Simulation summary

Task: estimate the r2SCAN+rVV10 result for cubic zirconium oxide sulfide.
Answer: maximum M2 (longitudinal acoustic mode) 2.59 10⁻¹⁵ s³/kg, Brillouin figure (n⁷p²/ρv)_max 129.3 10⁻⁹ m² s/kg, pressure derivative of the average refractive index (dn/dP) 3.03 10⁻³ per GPa and max. stress optical coefficient (SOC) 7.20 per TPa

Q: What does r2SCAN+rVV10 give for GaAlSb2 (R3m)?
A: The maximum M2 (longitudinal acoustic mode) is 104.62 10⁻¹⁵ s³/kg, the Brillouin figure (n⁷p²/ρv)_max is 2389 10⁻⁹ m² s/kg, the pressure derivative of the average refractive index (dn/dP) is -35.98 10⁻³ per GPa and the max. stress optical coefficient (SOC) is 27.05 per TPa.

Q: What does r2SCAN+rVV10 give for In1 Sc1 Te3 (No. 36)?
A: The maximum M2 (longitudinal acoustic mode) is 1281.2 10⁻¹⁵ s³/kg, the Brillouin figure (n⁷p²/ρv)_max is 5705.9 10⁻⁹ m² s/kg, the pressure derivative of the average refractive index (dn/dP) is 90.99 10⁻³ per GPa and the max. stress optical coefficient (SOC) is 107.56 per TPa.

Q: What does r2SCAN+rVV10 give for InGa2Te3 (C2/m)?
A: The maximum M2 (longitudinal acoustic mode) is 3279.58 10⁻¹⁵ s³/kg, the Brillouin figure (n⁷p²/ρv)_max is 9080 10⁻⁹ m² s/kg, the pressure derivative of the average refractive index (dn/dP) is 152.84 10⁻³ per GPa and the max. stress optical coefficient (SOC) is 191.7 per TPa.